First-principles data

Task: estimate the r2SCAN result for Sr2PdPt3Al4 in P-4m2.
Answer: bulk modulus 102 GPa